- CuPN2 (I-42d), Cd on Cu's site: r²SCAN with HSE06 band edges (remark: further charges may be stable) unpaired electrons (charge +1) 0.00, unpaired electrons (charge 0) 1
- Ta5Rh4Ir (P4/mmm): r²SCAN formation energy -0.53 eV per atom
- Hg$_2$SSe (P$\bar{4}$m2): r²SCAN+rVV10 states at the Fermi level 0.006 per eV per atom
- KYGeS4 (P21), (10-1) surface, ending in Y over S, from the bulk band edges: r²SCAN+rVV10 surface electron affinity 2.80 eV